First-principles data

ZnInGaTe4 [I-4], at a temperature of 300 K / r2SCAN+rVV10 / a-axis phonon thermal conductivity κph: 4.7 W/(m·K) / lattice thermal conductivity along the b axis: 4.7 W/(m·K) / lattice thermal conductivity along [001]: 3.7 W/(m·K)
Mg2ZnF6 [P-3m1], at a temperature of 600 K / r²SCAN / a-axis phonon thermal conductivity κph: 2.6 W/(m·K) / lattice thermal conductivity along the b axis: 2.6 W/(m·K) / lattice thermal conductivity along [001]: 1.9 W/(m·K)
Eu4OBr6 [P63mc], at 300 K / r2SCAN+rVV10 / lattice heat conductivity: 0.65 W/(m·K) / kL (no isotope scattering): 0.65 W/(m·K) / lattice thermal conductivity κL for 100 nm grains: 0.55 W/(m·K) / phonon thermal diffusivity: 0.45 mm²/s / constant-volume heat capacity: 1.44 MJ/(m³ K) / anharmonic phonon linewidth as a percentage of phonon frequency (weighted by heat capacity): 3.4
LaB3O6 [C2/c], at 300 K / r²SCAN / a-axis phonon thermal conductivity κph: 7.0 W/(m·K) / lattice thermal conductivity along the b axis: 3.5 W/(m·K) / lattice thermal conductivity along [001]: 3.5 W/(m·K)
ordered Mg0.25Hg0.5Cd0.25Te [I-42m], at a temperature of 300 K / r2SCAN+rVV10 / a-axis phonon thermal conductivity κph: 0.79 W/(m·K) / lattice thermal conductivity along the b axis: 0.79 W/(m·K) / lattice thermal conductivity along [001]: 0.53 W/(m·K)
grattarolaite (Fe3O3(PO4)), at a temperature of 600 K / r2SCAN+U / a-axis phonon thermal conductivity κph: 2.1 W/(m·K) / lattice thermal conductivity along the b axis: 2.1 W/(m·K) / lattice thermal conductivity along [001]: 2.2 W/(m·K)
alpha-Sm2S3, at a temperature of 300 K / r²SCAN / a-axis phonon thermal conductivity κph: 2.3 W/(m·K) / lattice thermal conductivity along the b axis: 3.9 W/(m·K) / lattice thermal conductivity along [001]: 1.8 W/(m·K)
Ba3Ho2Cu2PtO10 [C2/m], at a temperature of 600 K / r²SCAN / a-axis phonon thermal conductivity κph: 2.0 W/(m·K) / lattice thermal conductivity along the b axis: 2.2 W/(m·K) / lattice thermal conductivity along [001]: 2.0 W/(m·K)
Ba6Mg11F34 [P-1], at a temperature of 300 K / r²SCAN / a-axis phonon thermal conductivity κph: 1.8 W/(m·K) / lattice thermal conductivity along the b axis: 1.8 W/(m·K) / lattice thermal conductivity along [001]: 1.8 W/(m·K)
InPSe2S2 [P1], at a temperature of 600 K / r2SCAN+rVV10 / a-axis phonon thermal conductivity κph: 1.2 W/(m·K) / lattice thermal conductivity along the b axis: 1.2 W/(m·K) / lattice thermal conductivity along [001]: 1.5 W/(m·K)
CaSnS2 [P21/m], at a temperature of 300 K / r2SCAN+rVV10 / lattice heat conductivity: 2.0 W/(m·K) / kL (no isotope scattering): 2.1 W/(m·K) / lattice thermal conductivity κL for 100 nm grains: 1.7 W/(m·K) / phonon thermal diffusivity: 1.2 mm²/s / constant-volume heat capacity: 1.65 MJ/(m³ K) / anharmonic phonon linewidth as a percentage of phonon frequency (weighted by heat capacity): 4.6
AlCr4S8 [F-43m], at a temperature of 600 K / r²SCAN (remark: metallic, and in good metals electrons carry most of the heat; the lattice part leaves out scattering by electrons, so may be too high) / lattice heat conductivity: 2.7 W/(m·K) / kL (no isotope scattering): 2.7 W/(m·K) / lattice thermal conductivity κL for 100 nm grains: 2.1 W/(m·K) / phonon thermal diffusivity: 1.3 mm²/s / constant-volume heat capacity: 2.16 MJ/(m³ K) / anharmonic phonon linewidth as a percentage of phonon frequency (weighted by heat capacity): 2.2
Rb3PS4 [Pnma], at a temperature of 300 K / r2SCAN+rVV10 / a-axis phonon thermal conductivity κph: 0.37 W/(m·K) / lattice thermal conductivity along the b axis: 0.49 W/(m·K) / lattice thermal conductivity along [001]: 0.33 W/(m·K)
TeO3 [C2/m], at a temperature of 300 K / r2SCAN+rVV10 / a-axis phonon thermal conductivity κph: 56 W/(m·K) / lattice thermal conductivity along the b axis: 54 W/(m·K) / lattice thermal conductivity along [001]: 10 W/(m·K)
CuMgRhO4 [Imma], at a temperature of 300 K / r²SCAN / a-axis phonon thermal conductivity κph: 20 W/(m·K) / lattice thermal conductivity along the b axis: 25 W/(m·K) / lattice thermal conductivity along [001]: 19 W/(m·K)
TlBa3US6 [R-3c], at 600 K / r2SCAN+rVV10 / lattice heat conductivity: 0.62 W/(m·K) / kL (no isotope scattering): 0.62 W/(m·K) / lattice thermal conductivity κL for 100 nm grains: 0.55 W/(m·K) / phonon thermal diffusivity: 0.44 mm²/s / constant-volume heat capacity: 1.41 MJ/(m³ K) / anharmonic phonon linewidth as a percentage of phonon frequency (weighted by heat capacity): 6.8
CaAl2S4 [Pnma], at 600 K / r²SCAN / a-axis phonon thermal conductivity κph: 1.7 W/(m·K) / lattice thermal conductivity along the b axis: 2.1 W/(m·K) / lattice thermal conductivity along [001]: 2.4 W/(m·K)
pyrite-type RuTe2, at a temperature of 600 K / r²SCAN / lattice heat conductivity: 8.4 W/(m·K) / kL (no isotope scattering): 8.9 W/(m·K) / lattice thermal conductivity κL for 100 nm grains: 6.0 W/(m·K) / phonon thermal diffusivity: 4.6 mm²/s / constant-volume heat capacity: 1.83 MJ/(m³ K) / anharmonic phonon linewidth as a percentage of phonon frequency (weighted by heat capacity): 0.53
wurtzite BeTe, at a temperature of 600 K / r²SCAN / a-axis phonon thermal conductivity κph: 29 W/(m·K) / lattice thermal conductivity along the b axis: 29 W/(m·K) / lattice thermal conductivity along [001]: 28 W/(m·K)
ScSbS3 [P21/m], at a temperature of 600 K / r2SCAN+rVV10 / a-axis phonon thermal conductivity κph: 2.8 W/(m·K) / lattice thermal conductivity along the b axis: 4.3 W/(m·K) / lattice thermal conductivity along [001]: 0.73 W/(m·K)
alpha-Li5GaO4, at a temperature of 300 K / r²SCAN / lattice heat conductivity: 6.2 W/(m·K) / kL (no isotope scattering): 6.2 W/(m·K) / lattice thermal conductivity κL for 100 nm grains: 4.1 W/(m·K) / phonon thermal diffusivity: 2.0 mm²/s / constant-volume heat capacity: 3.15 MJ/(m³ K) / anharmonic phonon linewidth as a percentage of phonon frequency (weighted by heat capacity): 2.2
MnSc2ZrS6 [R3], at a temperature of 300 K / r²SCAN / a-axis phonon thermal conductivity κph: 2.6 W/(m·K) / lattice thermal conductivity along the b axis: 2.6 W/(m·K) / lattice thermal conductivity along [001]: 3.1 W/(m·K)
CuGaSnSe4 [I-4], at a temperature of 600 K / r2SCAN+rVV10 / lattice heat conductivity: 2.4 W/(m·K) / kL (no isotope scattering): 2.5 W/(m·K) / lattice thermal conductivity κL for 100 nm grains: 1.6 W/(m·K) / phonon thermal diffusivity: 1.5 mm²/s / constant-volume heat capacity: 1.67 MJ/(m³ K) / anharmonic phonon linewidth as a percentage of phonon frequency (weighted by heat capacity): 3.4
MgGaMoO4 [Imma], at a temperature of 600 K / r2SCAN+U / lattice heat conductivity: 14 W/(m·K) / kL (no isotope scattering): 14 W/(m·K) / lattice thermal conductivity κL for 100 nm grains: 7.9 W/(m·K) / phonon thermal diffusivity: 3.9 mm²/s / constant-volume heat capacity: 3.48 MJ/(m³ K) / anharmonic phonon linewidth as a percentage of phonon frequency (weighted by heat capacity): 1.7
SrZnAs2O7 [P21/c], at a temperature of 300 K / r²SCAN / a-axis phonon thermal conductivity κph: 2.4 W/(m·K) / lattice thermal conductivity along the b axis: 2.2 W/(m·K) / lattice thermal conductivity along [001]: 2.1 W/(m·K)
Mg2FeAsO6 [R3], at a temperature of 600 K / r2SCAN+U / lattice heat conductivity: 5.7 W/(m·K) / kL (no isotope scattering): 5.7 W/(m·K) / lattice thermal conductivity κL for 100 nm grains: 4.4 W/(m·K) / phonon thermal diffusivity: 1.5 mm²/s / constant-volume heat capacity: 3.87 MJ/(m³ K) / anharmonic phonon linewidth as a percentage of phonon frequency (weighted by heat capacity): 3.0
CaPdF6 [P-31c], at a temperature of 300 K / r²SCAN / lattice heat conductivity: 1.9 W/(m·K) / kL (no isotope scattering): 1.9 W/(m·K) / lattice thermal conductivity κL for 100 nm grains: 1.7 W/(m·K) / phonon thermal diffusivity: 0.77 mm²/s / constant-volume heat capacity: 2.42 MJ/(m³ K) / anharmonic phonon linewidth as a percentage of phonon frequency (weighted by heat capacity): 4.1
Mg2VO3 [Immm], at a temperature of 600 K / r2SCAN+U / lattice heat conductivity: 15 W/(m·K) / kL (no isotope scattering): 15 W/(m·K) / lattice thermal conductivity κL for 100 nm grains: 10 W/(m·K) / phonon thermal diffusivity: 3.8 mm²/s / constant-volume heat capacity: 4.02 MJ/(m³ K) / anharmonic phonon linewidth as a percentage of phonon frequency (weighted by heat capacity): 1.8
CsGdCdSe3 [Cmcm], at a temperature of 300 K / r2SCAN+rVV10 / a-axis phonon thermal conductivity κph: 2.0 W/(m·K) / lattice thermal conductivity along the b axis: 0.61 W/(m·K) / lattice thermal conductivity along [001]: 1.3 W/(m·K)
Sr5As4 [Cmce], at 300 K / r2SCAN+rVV10 / a-axis phonon thermal conductivity κph: 1.5 W/(m·K) / lattice thermal conductivity along the b axis: 1.6 W/(m·K) / lattice thermal conductivity along [001]: 1.8 W/(m·K)
NaGaGe2O6 [C2/c], at 300 K / r²SCAN / a-axis phonon thermal conductivity κph: 3.0 W/(m·K) / lattice thermal conductivity along the b axis: 3.4 W/(m·K) / lattice thermal conductivity along [001]: 4.5 W/(m·K)
AgPd2(PO4)2 [Fddd], at a temperature of 600 K / r²SCAN / lattice heat conductivity: 2.7 W/(m·K) / kL (no isotope scattering): 2.7 W/(m·K) / lattice thermal conductivity κL for 100 nm grains: 2.1 W/(m·K) / phonon thermal diffusivity: 0.88 mm²/s / constant-volume heat capacity: 3.09 MJ/(m³ K) / anharmonic phonon linewidth as a percentage of phonon frequency (weighted by heat capacity): 3.7